Simulation summary

C10H10Br2N2 (P-1), at p = 2 GPa by rVV10 => maximum first-shell bond length around carbon 1.471 Å, volume change -10.48 %